Calculated properties

## MgTi4N5 (space group Immm)
r²SCAN results
ħω_p (r²SCAN): 5.11 eV
electrical resistivity of a square nanowire 8 nm wide at 300 K (r2SCAN): 32.2 μΩ-cm
electrical resistivity due to phonon scattering at 77 K, calculated with Ziman's formula and the r2SCAN functional: 2.87 μΩ-cm
Drude momentum relaxation time at T = 300 K calculated with r²SCAN: 5.6 fs
temperature coefficient of the phonon-limited resistivity at 300 K in r2SCAN: 0.433 % per K
electrical resistivity anisotropy ratio (max/min): 2.02

## ZrMg2N2 (space group No. 164)
r²SCAN results
ħω_p (r²SCAN): 4.01 eV
electrical resistivity of a square nanowire 8 nm wide at 300 K (r2SCAN): 25.0 μΩ-cm
electron-phonon resistivity at 77 K in the Ziman approximation: 1.02 μΩ-cm
Drude momentum relaxation time at T = 300 K calculated with r²SCAN: 18.2 fs
temperature coefficient of the phonon-limited resistivity at 300 K in r2SCAN: 0.471 % per K
ratio of the largest to the smallest principal resistivity calculated with r2SCAN: 6.89